Calculated properties

We ran r2SCAN+rVV10 on ruthenium diboride (001) on CaZn₂As₂(101̄1), fit 3 and found that its d_min (film–substrate) is 2.10 angstrom and its interface dipole potential is -0.0623 eV.
When Fm-3m LaSb(100) on P42/mnm SnO2(100), fit 2 is calculated with r2SCAN+rVV10, the d_min (film–substrate) is 2.41 angstrom and the interface dipole potential is -2.07 eV.